Within DFT (r2SCAN), Ti4Pd5Sb5 (I-4) is found to have a formation energy of -0.64 eV atom⁻¹.
Within r2SCAN+rVV10, CaSnS3 (P21/c) is found to have a formation energy of -1.20 eV atom⁻¹.
Ru2B3 (P63/mmc) was studied in DFT (PBEsol), where its formation energy equals -0.35 eV atom⁻¹.
NaAuBr4 (P21/c) was studied in r2SCAN+rVV10, where its formation energy equals -0.74 eV atom⁻¹.